With r2SCAN+rVV10 with HSE06 band edges, we obtain for a silver vacancy (VAg) in Ag3SbSe4 (space group Pmn2_1) (Wyckoff site 4b, x = 0.2, y = 0.28, z = 0.37, growth conditions minimizing the defect formation energy) an energy of formation for net charge 0 with the electron chemical potential at the VBM of 0.83 eV and an energy of formation for net charge -1 with the electron chemical potential at the VBM of 0.88 eV.